r²SCAN gives LaNiSb<sub>2</sub> (space group P4/nmm, No. 129) a unit-cell volume (8 atoms) of 197.2 Å³.